| crystal | space group | functional | remark | result |
|---|---|---|---|---|
| cubic Al4AsSb3 | P-43m | DFT-r2SCAN | - | conventional cell volume 221.7 Å³; number of formula units Z 1 |
| rhombohedral ZnGeN2 | R-3m | DFT-PBEsol | - | volume of the conventional unit cell (hexagonal axes, 12 atoms) 156.5 Å³ |
| tetragonal ordered NbW0.5Mo0.5 | P4/mmm | DFT (LDA) | - | unit cell volume 64.02 Å³; number of atoms in the cell 4; volume per atom 16.01 Å³ |
| Mg2ZrAu | P4/mmm | DFT-r2SCAN | - | cell volume (4 atoms) 80.20 Å³; volume per atom 20.05 Å³ |
| La4PS3 | I4/mmm | DFT-PBEsol | - | volume of the conventional unit cell 400.4 Å³; number of atoms in the cell 16; volume per atom 25.02 Å³ |
| orthorhombic CsPbBr3 | Pnma | DFT-PBEsol | - | unit cell volume (20 atoms) 734.4 Å³ |
| rhombohedral Tl2GeCl3I3 | R3m | PET-OMat-S (machine-learned potential) | - | unit cell volume (hexagonal axes, 27 atoms) 1005 Å³ |
| monoclinic Ag2MgGeSe2Te2 | C2 | DFT-r2SCAN | - | volume of the unit cell 460.7 Å³; number of atoms in the cell 16 |
| ZrSi4GeN8 | I-4 | DFT-PBE | - | unit cell volume (Z = 2) 307.6 Å³; volume per atom 10.99 Å³ |
| orthorhombic Ta2NbSi6 | C222 | DFT-PBE | - | cell volume (Z = 2) 264.2 Å³ |
| C4H6N3NaO6 | P21/c | r2SCAN+rVV10 | - | volume of the unit cell (Z = 4) 794.4 Å³; volume per atom 9.930 Å³ |
| rhombohedral KLuO2 | R-3m | DFT-HSE06 | - | unit-cell volume (hexagonal axes, 12 atoms) 184.3 Å³ |
| cubic TiCoPtZn | F-43m | DFT-PBEsol | not the ground state | cell volume 213.6 Å³; number of atoms in the cell 16 |
| tetragonal CuGa2AsSe2 | I-4m2 | DFT-HSE06 | - | unit cell volume 269.0 Å³; number of atoms in the cell 12 |
| orthorhombic TiNiGe | Pnma | DFT-r2SCAN | - | unit cell volume 164.5 Å³; number of formula units Z 4 |
| hexagonal SrO | P63/mmc | PET-OMat-S (machine-learned potential) | - | conventional cell volume (Z = 2) 69.52 Å³ |
| monoclinic SnPtSe4 | C2/m | rev-vdW-DF2 | - | conventional cell volume 286.2 Å³; number of formula units Z 2; volume per atom 23.85 Å³ |
| rhombohedral Sr8LaRh | R-3m | DFT-PBE | - | conventional cell volume (hexagonal axes) 3028 Å³; number of formula units Z 6 |
| Mn3Co4Si | I4/mmm | DFT-PBEsol | - | cell volume V 174.9 Å³; number of formula units Z 2; volume per atom 10.93 Å³ |
| GeSi2N4 | P21/m | SevenNet-l3i5 (machine-learned potential) | - | cell volume (Z = 2) 157.8 Å³; volume per atom 11.27 Å³ |
| tetragonal Mg6AuZn | I4/mmm | DFT-PBEsol | - | volume of the conventional unit cell (16 atoms) 318.4 Å³; volume per atom 19.90 Å³ |
| monoclinic Sn2Te | P21/m | optB88-vdW | - | cell volume V (6 atoms) 231.2 Å³ |
| Cd3HgS4 | P-43m | Stillinger-Weber (force field) | - | unit cell volume 199.3 Å³; number of formula units Z 1; volume per atom 24.91 Å³ |
| orthorhombic La2Pd3Zn2 | Cmcm | DFT-r2SCAN | - | unit cell volume (Z = 4) 588.3 Å³ |
| rock-salt HfC | Fm-3m | PET-OMAD-S (machine-learned potential) | - | conventional cell volume 97.99 Å³; number of atoms in the cell 8; volume per atom 12.25 Å³ |
| monoclinic Ge2TeSe | C2/m | r2SCAN+rVV10 | - | unit cell volume 418.6 Å³; number of formula units Z 4 |
| orthorhombic Hf2ON2 | Ibca | DFT-r2SCAN | - | cell volume 1014 Å³; number of atoms in the cell 80 |
| rhombohedral Li2BiNbO6 | R3 | CHGNet 0.3.0 (machine-learned potential) | - | unit cell volume (hexagonal axes, 30 atoms) 349.7 Å³; volume per atom 11.66 Å³ |
| tetragonal SiGe | I-4m2 | DFT-PBE | - | unit cell volume 69.01 Å³; number of formula units Z 2 |
| Ge4Sn2SiC | Pm | DFT-PBEsol | - | cell volume 173.8 Å³; number of atoms in the cell 8 |
| cubic Rb4WS4 | P-43m | PET-OMat-S (machine-learned potential) | - | unit-cell volume (Z = 1) 318.0 Å³ |
| Sc2CF2 | P-3m1 | r2SCAN+D3(BJ) | - | unit cell volume (Z = 1) 60.84 Å³ |